Calculated properties

Formula  Space group  Method  Result
Sc₄MgHf₂  R-3m  r2SCAN  orbital-resolved DOS at E_F for Sc 3d (eV⁻¹ per Sc atom) 0.75; orbital-resolved DOS at E_F for Hf 5d (eV⁻¹ per Hf atom) 0.71
TiZn₄  Imma  r2SCAN  orbital-resolved DOS at E_F for Ti 3d (eV⁻¹ per Ti atom) 1.80; orbital-resolved DOS at E_F for Zn 3d (eV⁻¹ per Zn atom) 0.016
La2NS  R-3m  r2SCAN  orbital-resolved DOS at E_F for La 5d (eV⁻¹ per La atom) 0.61; orbital-resolved DOS at E_F for La 4f (eV⁻¹ per La atom) 0.095; orbital-resolved DOS at E_F for N 2p (eV⁻¹ per N atom) 0.056; orbital-resolved DOS at E_F for S 3p (eV⁻¹ per S atom) 0.062
La2Fe3Al9  C2/c  r2SCAN  orbital-resolved DOS at E_F for La 5d (eV⁻¹ per La atom) 0.45; orbital-resolved DOS at E_F for La 4f (eV⁻¹ per La atom) 0.083; orbital-resolved DOS at E_F for Fe 3d (eV⁻¹ per Fe atom) 1.09; orbital-resolved DOS at E_F for Al 3p (eV⁻¹ per Al atom) 0.19